Q: What does HSE06 with spin–orbit coupling give for the junction between In0.375Ga0.625As0.4375Sb0.5625 and In0.1875Al0.8125As0.1875Sb0.8125 (substrate: InAs(001))?
A: The conduction band offset (second layer relative to the first layer) is 0.901 eV, the valence band offset (first layer relative to the second layer) is 0.200 eV, the computed band gap Eg of the first layer is 0.323 eV and the computed band gap Eg of the second layer is 1.42 eV.

Task: estimate the a dielectric-dependent hybrid with spin–orbit coupling result for the junction between β-AlGaO3 and β-Ga0.5Al1.5O3 (substrate: β-AlGaO3(001)).
Answer: conduction band offset (second layer relative to the first layer) 0.380 eV, computed band gap Eg of the first layer 6.35 eV and computed band gap Eg of the second layer 6.91 eV